DFT results

Formula	Symmetry	System	Method	Remark	Result
amorphous Ta₀.₈Si₀.₂O₂.₄/Si	-	-	r²SCAN with hybrid band edges	a learned potential made the glass; this method failed its lab check	conduction-band offset ΔEc (Ta₀.₈Si₀.₂O₂.₄ relative to Si) 0.762 eV; valence-band offset ΔEv (hole barrier) 4.175 eV
barium calcium palladium oxide BaCa₂PdO₅	Immm	holes	r²SCAN + SOC	The undoped crystal's own electrons and holes change the coefficient by 10 μV/K or more up to 10²⁰ per cm³ at 300 K, up to 10²¹ at 600 K and up to 10²¹ at 900 K, and the second set's often at heavier doping and lower temperature too. Those values, of which some even have their sign reversed, hang on the overlap, and on giving electrons and holes the same relaxation time. r2SCAN can close a real gap. HSE06 gives these bands a gap of 1.29 eV	S (600 K, doping 1e+18 cm⁻³) -136 uV/K; S (600 K, doping 1e+19 cm⁻³) -134 uV/K; S (600 K, doping 1e+20 cm⁻³) -112 uV/K; S (600 K, doping 1e+21 cm⁻³) 72 uV/K
barium strontium telluride Ba₂SrTe₃	P3̄m1	-	r²SCAN+rVV10	-	one-dimensional rms displacement of Ba atoms at 298 K 0.109 angstrom; one-dimensional rms displacement of Sr atoms at 298 K 0.111 angstrom; one-dimensional rms displacement of Te atoms at 298 K 0.109 angstrom
lithium oxide Li₂O	P4₂/mnm	(001) facet, 13.8-Å-thick slab	SCAN	-	surface electron affinity 1.5 eV
MnIrCuGa	F-43m	-	r²SCAN + SOC	-	magnetic anisotropy constant K 8.28 MJ/m³; MAE 2.8 meV per magnetic atom
ordered Hf₀.₅Ti₁.₅As	I4mm	-	r2SCAN meta-GGA	-	ε2^inter(3 eV) 12; ε2^inter(5 eV) 9.7
Sc6Zn2CO	Fm-3m	-	r2SCAN meta-GGA	-	Sc 3d PDOS at EF (states/eV/Sc atom) 0.35; Zn 3d PDOS at EF (states/eV/Zn atom) 0.007; C 2p PDOS at EF (states/eV/C atom) 0.012; O 2p PDOS at EF (states/eV/O atom) 0.003
zirconium molybdenum nitride ZrMoN	P4/nmm	at p = 4 GPa	DFT (PBEsol)	-	frequency of the lowest Γ-point optical mode (negative values denote imaginary frequencies) 137.4 cm⁻¹
zinc antimonide Zn₃Sb₂	C2/m	-	r²SCAN + SOC	The undoped crystal's own electrons and holes change the coefficient by 10 μV/K or more up to 10²⁰ per cm³ at 300 K, up to 10²⁰ at 600 K and up to 10²⁰ at 900 K, and the second set's often at heavier doping and lower temperature too. Those values, of which some even have their sign reversed, hang on the overlap, and on giving electrons and holes the same relaxation time. r2SCAN can close a real gap. HSE06 gives these bands no gap	undoped Seebeck coefficient along the best-conducting direction at room temperature -41 uV/K; undoped Seebeck coefficient along the best-conducting direction at 600 K -43 uV/K; undoped Seebeck coefficient along the best-conducting direction at 900 K -50 uV/K; intrinsic thermopower along the second most conductive direction at room temperature -22 uV/K; intrinsic thermopower along the second most conductive direction at 600 K -46 uV/K; intrinsic thermopower along the second most conductive direction at 900 K -52 uV/K
BeZn₄S₃Te₂	R3m	-	HSE06 hybrid DFT	-	frequency of the lowest Γ-point optical mode (negative values denote imaginary frequencies) 35.44 cm⁻¹
Sc2HfAlN	P4/mmm	-	r2SCAN meta-GGA	-	EFG Vzz (N) -0.55 ×10²¹ V/m²; nitrogen electric field gradient (EFG) asymmetry parameter 0.00; absolute value of the nuclear quadrupole coupling constant of nitrogen 0.274 MHz; highest pure quadrupole resonance frequency of nitrogen 0.205 MHz
Cu₃GeSeS₃	Cm	-	r2SCAN meta-GGA	-	shear modulus of elasticity 31.7 GPa; modulus of elasticity in tension 84.4 GPa; Poisson's coefficient ν 0.33; theoretical density 4.87 g/cm³; bulk modulus B 82.8 GPa; AU 0.93